crystal  symmetry  case  theory  result
TiMo3Mn6Ge2  No. 156  double counting: fixed, bands: r2scan, kelvin: 600  r²SCAN+DMFT at 600 K with a fixed double counting  relative DMFT spectral weight of the magnetic ions at the poorer gap edge (taken as 0 for no gap or a gap set by a wide band) 0.00 %
Ta3Mn2GaN  No. 227  double counting: following, bands: r2scan, kelvin: 600  r²SCAN+DMFT at 600 K  relative DMFT spectral weight of the magnetic ions at the poorer gap edge (taken as 0 for no gap or a gap set by a wide band) 0.00 %
CoNiAs4  No. 10  -  PBEsol+DMFT at 600 K with a fixed double counting  relative DMFT spectral weight of the magnetic ions at the poorer gap edge (taken as 0 for no gap or a gap set by a wide band) 0.00 %
MgCoCu  No. 115  double counting: fixed, bands: pbesol, kelvin: 600  PBEsol+DMFT at 600 K with a fixed double counting  relative DMFT spectral weight of the magnetic ions at the poorer gap edge (taken as 0 for no gap or a gap set by a wide band) 0.00 %
FeSiB  C2/m  -  r²SCAN+DMFT at 600 K with a fixed double counting  relative DMFT spectral weight of the magnetic ions at the poorer gap edge (taken as 0 for no gap or a gap set by a wide band) 0.00 %; mean persistent Fe moment (DMFT) 0.45 μB